Calculations on MgCd3SeTe3 (R3m) with r²SCAN yield a unit cell volume (hexagonal axes) of 792.0 Å³, a number of formula units Z of 3 and a volume per atom of 33.00 Å³.
With r²SCAN, we obtain for HfVN3 (C2/c) a unit-cell volume of 470.4 Å³ and a number of formula units Z of 8.
With Stillinger-Weber (force field), we obtain for CdHg3Te4 (I-42m) a cell volume of 540.3 Å³ and a number of formula units Z of 2.
With r²SCAN, we obtain for TaAu2 (No. 71) a volume of the unit cell of 102.8 Å³ and a number of formula units Z of 2.
With PBEsol, we obtain for Nb3Se4 (No. 176) a unit cell volume of 296.2 Å³, a number of atoms in the cell of 14 and a volume per atom of 21.16 Å³.
Calculations on A15 Nb3Sn (Pm-3n) with HISS yield a cell volume V of 147.2 Å³ and a number of atoms in the cell of 8.
With PBEsol, we obtain for HfNb3O8 (No. 8) a conventional cell volume of 318.9 Å³ and a number of atoms in the cell of 24.
Calculations on Rb2HgSeBr6 (No. 139) with r2SCAN+rVV10 yield a cell volume V (Z = 2) of 700.0 Å³.
With r2SCAN+rVV10, we obtain for ramanite-(Rb) (RbB5O6(OH)4·2H2O) a unit cell volume of 1111 Å³ and a number of formula units Z of 4.
Calculations on Nb5Se2 (No. 139) with r2SCAN+D4 yield a unit-cell volume (14 atoms) of 266.3 Å³ and a volume per atom of 19.02 Å³.
With vdW-DF-cx, we obtain for GdMnO3 (Pnma) a volume of the conventional unit cell (Z = 4) of 225.0 Å³ and a volume per atom of 11.25 Å³.
Calculations on Mg3N2 (R-3c) with PBEsol yield a cell volume V (hexagonal axes) of 360.2 Å³, a number of formula units Z of 6 and a volume per atom of 12.01 Å³.
With HSE06, we obtain for SnPb3 (No. 115) a cell volume V of 160.2 Å³, a number of atoms in the cell of 4 and a volume per atom of 40.06 Å³.
With HSE06, we obtain for GaAl2As3 (No. 156) a unit-cell volume (12 atoms) of 274.3 Å³ and a volume per atom of 22.86 Å³.
With PET-OMat-S (machine-learned potential), we obtain for Pb2Cd2Sn4Te7S (Cm) a unit-cell volume (32 atoms) of 1047 Å³ and a volume per atom of 32.71 Å³.
Calculations on Ba2Mn2Bi2O (No. 194) with r2SCAN+rVV10 yield a cell volume V of 397.0 Å³, a number of atoms in the cell of 14 and a volume per atom of 28.36 Å³.
Calculations on lead monosulfide (No. 186) with r2SCAN+rVV10 yield a unit-cell volume (Z = 2) of 108.1 Å³.
Calculations on CoNbAl6 (No. 12) with LDA yield a conventional cell volume of 228.8 Å³ and a number of formula units Z of 2.
Calculations on CoBeB (No. 33) with r²SCAN yield a volume of the unit cell of 92.16 Å³ and a number of atoms in the cell of 12.
Calculations on Al3NbO6 (No. 148) with r²SCAN yield a volume of the conventional unit cell (hexagonal axes, 60 atoms) of 559.8 Å³.
Calculations on Y3ScPt4Ag4 (No. 8) with PBEsol yield a cell volume V of 461.7 Å³, a number of formula units Z of 2 and a volume per atom of 19.24 Å³.
With PBEsol, we obtain for Ca4AgPd3Zn2 (No. 5) a unit-cell volume of 424.8 Å³ and a number of formula units Z of 2.
Calculations on Li2Cd2NAs (R3m) with PBEsol yield a volume of the conventional unit cell (hexagonal axes) of 292.6 Å³ and a number of formula units Z of 3.
With r²SCAN, we obtain for Ta3Au4 (No. 139) a conventional cell volume (Z = 2) of 244.0 Å³ and a volume per atom of 17.43 Å³.
Calculations on RbMg4PAs2 (No. 123) with PET-MAD-S 1.6+D3(BJ) (machine-learned potential) yield a conventional cell volume (8 atoms) of 197.3 Å³ and a volume per atom of 24.67 Å³.
With HSE06, we obtain for chalcopyrite CGSe a unit cell volume of 354.6 Å³ and a number of formula units Z of 4.
Calculations on strontium amide (No. 141) with r²SCAN yield a volume of the conventional unit cell of 329.6 Å³, a number of formula units Z of 4 and a volume per atom of 11.77 Å³.
Calculations on Ta6Pt7 (No. 166) with EAM (force field) yield a volume of the conventional unit cell (hexagonal axes, Z = 3) of 665.5 Å³ and a volume per atom of 17.06 Å³.
Calculations on NdCoGe3 (No. 107) with r²SCAN yield a unit-cell volume (Z = 2) of 181.1 Å³ and a volume per atom of 18.11 Å³.
With PBEsol, we obtain for RbCsZn2As2 (No. 164) a unit cell volume of 172.6 Å³, a number of formula units Z of 1 and a volume per atom of 28.77 Å³.
With HSEsol, we obtain for CuGe2P3 (No. 8) a volume of the unit cell of 225.1 Å³, a number of formula units Z of 2 and a volume per atom of 18.76 Å³.
With PBEsol, we obtain for HgCdZn5O7 (R3m) a volume of the conventional unit cell (hexagonal axes, 42 atoms) of 548.9 Å³.